First-principles data

NiMnSc2O6 (P21/c) / r²SCAN+DMFT at 600 K with no U on the anions / E(α = 5 μm⁻¹) in DMFT (insulator): 2.5 eV / share of incident solar energy absorbed by a 200 nm thin film in DMFT: 17.4 % / α_DMFT(λ = 633 nm): 0.0 per μm / DMFT reflectance at 633 nm: 18 % / computed paramagnetic bandgap E_g in the dynamical mean-field theory optics calculation: 2.3 eV